DFT results

When Zr3TiO8 (No. 121) is calculated with HSE, the highest Γ-point phonon frequency without LO–TO splitting (HSE06) is 764 cm⁻¹, the HSE06 IIR of the most intense line is 5482 km/mol per formula unit, the ΣI_IR/V (all modes, HSE06) is 121.18 km/mol per Å³, the fraction of the total IR intensity in the strongest line (HSE06) is 34 % and the frequency ω of the mode with the highest IR intensity at the HSE06 level is 525 cm⁻¹. When Cd3I2 (No. 70) is calculated with HSE06+D3, the highest Γ-point phonon frequency without LO–TO splitting (HSE06) is 213 cm⁻¹.